We ran PET-OMAD-S (machine-learned potential) on NiCoMoSi3 in R3m, rhombohedral and found that its conventional cell volume (hexagonal axes) is 240.0 Å³ and its number of formula units Z is 3.
We ran DFT-HSE06 on NaLiO2 in P63/mmc and found that its volume of the conventional unit cell is 81.07 Å³ and its number of formula units Z is 2.
We ran DFT-r2SCAN on Li2BaCdAs2 in P2/m and found that its conventional cell volume is 274.3 Å³ and its number of formula units Z is 2.
We ran DFT (LDA) on hexagonal WC in P-6m2 and found that its unit-cell volume is 20.29 Å³, its number of atoms in the cell is 2 and its volume per atom is 10.14 Å³.
We ran r2SCAN+U on Fe2RbF7 in P-62m, hexagonal and found that its volume of the unit cell is 459.7 Å³ and its number of atoms in the cell is 10.
We ran DFT-r2SCAN on Ti4Be2MgN6 in P3m1, trigonal and found that its unit-cell volume (13 atoms) is 115.6 Å³.
We ran DFT-r2SCAN on Zn3Y3In2Mg in Amm2, orthorhombic and found that its unit-cell volume is 399.6 Å³, its number of atoms in the cell is 18 and its volume per atom is 22.20 Å³.
We ran SevenNet-0 (machine-learned potential) on Ni8Ge5Si3 in Pm and found that its volume of the unit cell is 209.3 Å³ and its number of formula units Z is 1.
We ran DFT-r2SCAN on potassium tungstate (K2WO4) in Fd-3m, cubic and found that its unit cell volume (Z = 8) is 988.0 Å³ and its volume per atom is 17.64 Å³.
When GdAlO3 in R-3c is calculated with DFT-PBE, the volume of the conventional unit cell (hexagonal axes, Z = 6) is 317.1 Å³.
We ran DFT (LDA) on Al4InN5 in R-3m, rhombohedral and found that its unit-cell volume (hexagonal axes) is 268.2 Å³, its number of formula units Z is 3 and its volume per atom is 8.940 Å³.
When W2BiEuO9 in Pnma, orthorhombic is calculated with DFT-PBEsol, the volume of the conventional unit cell (Z = 4) is 725.4 Å³.
We ran DFT-PBEsol on In2Al3As5 in C2 (remark: doubtful) and found that its volume of the conventional unit cell is 496.6 Å³ and its number of atoms in the cell is 20.
We ran PET-OMat-S (machine-learned potential) on CuAgCoMo in F-43m, cubic and found that its cell volume V (Z = 4) is 220.5 Å³.
We ran SevenNet-l3i5 (machine-learned potential) on AlInN2 in P3m1, trigonal and found that its cell volume (4 atoms) is 53.19 Å³.
We ran DFT-r2SCAN on NiSrTeO6 in P312, trigonal and found that its unit-cell volume is 118.7 Å³ and its number of formula units Z is 1.